DFT results

Within r²SCAN+U, Pr$_{3}$CoO$_{6}$ (No. 36) is found to have a formation energy of -3.0 eV/atom.
CoNiSi$_{4}$ (No. 123) was studied in LDA, where its formation energy equals -0.6 eV/atom.
ordered MgSe$_{0.125}$Te$_{0.875}$ (No. 42) was studied in PBEsol+D3 (remark: doubtful: it includes the strain energy of another functional's geometry), where its formation energy equals -0.8 eV/atom.
Within PET-OMat-S (machine-learned potential), ordered Zr$_{2}$Sn$_{0.75}$Ge$_{0.25}$ (No. 107) is found to have a formation energy of -0.5 eV/atom.
Zn$_{2}$MnN$_{3}$ (No. 36) was studied in r²SCAN, where its formation energy equals -0.2 eV/atom.
Within r²SCAN+rVV10, KCuZnTe2 (Cm) (no spin) is found to have a formation energy of -0.6 eV/atom.
ordered Mg$_{0.25}$Cd$_{0.25}$Zn$_{0.5}$Te$_{0.5}$S$_{0.5}$ (No. 8) was studied in GGA-PBEsol, where its formation energy equals -0.7 eV/atom.
Within r²SCAN+U, ZnNi$_{3}$B$_{4}$O$_{10}$ (No. 1) is found to have a formation energy of -2.1 eV/atom.
Within GGA-PBEsol, Sr$_{2}$NiCuP$_{2}$ (No. 187) is found to have a formation energy of -0.9 eV/atom.
AgGe$_{2}$As$_{3}$ (No. 9) was studied in GGA-PBEsol, where its formation energy equals 0.1 eV/atom.
A 2D form of HfNAt (No. 59) (1 layer) was studied in PET-MAD-S 1.6+D3(BJ) (machine-learned potential), where its formation energy equals -1.6 eV/atom.
Within r²SCAN, La$_{2}$Mg$_{4}$CoIr (No. 38) is found to have a formation energy of -0.3 eV/atom.
Al2BN2P (P3m1) was studied in BLYP (remark: doubtful: it includes the strain energy of another functional's geometry), where its formation energy equals -0.7 eV/atom.
Within HSE, PtPdNi$_{2}$Si$_{2}$ (No. 99) is found to have a formation energy of -0.8 eV/atom.
Within LDA, SnPtS3Te (P3m1) is found to have a formation energy of -0.3 eV/atom.
Y$_{2}$NBi (No. 129) was studied in HSE (remark: doubtful: it includes the strain energy of another functional's geometry), where its formation energy equals -1.5 eV/atom.
IrNiCuAl (F-43m) was studied in PET-OMat-S (machine-learned potential), where its formation energy equals -0.4 eV/atom.
Within r²SCAN, PuIn$_{3}$ (No. 221) is found to have a formation energy of -0.4 eV/atom.
Ca$_{2}$Ta$_{8}$O$_{11}$ (No. 139) was studied in r²SCAN, where its formation energy equals -2.5 eV/atom.
Eu$_{2}$H$_{2}$ICl (No. 99) was studied in r²SCAN, where its formation energy equals -1.5 eV/atom.
Within SCAN+rVV10, ordered Sn$_{0.75}$Ge$_{0.25}$ (No. 225) is found to have a formation energy of 0.2 eV/atom.
Within r²SCAN+rVV10, C$_{10}$H$_{18}$N$_{2}$O$_{6}$ (No. 4) is found to have a formation energy of -0.5 eV/atom.
Within r²SCAN, TbRh3C (Pm-3m) is found to have a formation energy of -0.6 eV/atom.
CaCuIn (No. 189) was studied in r²SCAN, where its formation energy equals -0.3 eV/atom.